Simulation summary

Ag2GeS3 [Cc]
functional: r²SCAN
remark: signs depend on the cell's orientation
piezoelectric stress coefficient e31: -0.25 C m⁻²
piezoelectric stress coefficient e32: 0.05 C m⁻²
piezoelectric stress coefficient e33: 0.17 C m⁻²
piezoelectric stress coefficient e35: 0.00 C m⁻²

Zr2PdSi2 (zirconium palladium silicide) [Immm], +3% [010] uniaxial strain
functional: r²SCAN
mean atomic volume: 17.2 Å^3/atom

antimony pentafluoride (SbF5) [C2/c], hole carriers
functional: r2SCAN+SOC
remark: The holes are so heavy that they may hop rather than move in bands, which the calculation assumes
Seebeck coefficient S at T = 900 K and doping concentration 1e+18 cm⁻³: 878 uV/K
Seebeck coefficient S at T = 900 K and doping concentration 1e+19 cm⁻³: 680 uV/K
Seebeck coefficient S at T = 900 K and doping concentration 1e+20 cm⁻³: 481 uV/K
Seebeck coefficient S at T = 900 K and doping concentration 1e+21 cm⁻³: 281 uV/K

Nb2AlB6 [P6/mmm]
functional: r²SCAN
first-neighbor distance r(B–B): 1.75 Å
shortest Al–B distance: 2.38 Å
shortest Nb–B distance: 2.43 Å